Computed values

Substitutional vanadium on the Ti site in monoclinic lanthanum dititanate was studied in r2SCAN, against HSE06's band edges, where its donor CTL below the CB minimum equals 1.56 eV, its acceptor ionization energy equals 3.51 eV and its ionisation energy of the defect's deepest level with respect to the closer band edge equals 1.56 eV. Interstitial F in NiSi64 (R-3m) was studied in r2SCAN, against HSE06's band edges, where its donor CTL below the CB minimum equals 0.25 eV, its acceptor ionization energy equals 0.64 eV and its ionisation energy of the defect's deepest level with respect to the closer band edge equals 0.25 eV.